Within r2SCAN, SrScSn [P4/nmm, No. 129] is found to have a volume per atom of 32 Å³ per atom.
Within PBEsol+DMFT, Mo4Au3O12 [Im-3, No. 204] is found to have a largest persistent d-electron local moment in the paramagnet of 0.158 Bohr magnetons, a largest instantaneous d-shell moment m_inst of 1.648 Bohr magnetons and a mass enhancement factor of 1.180.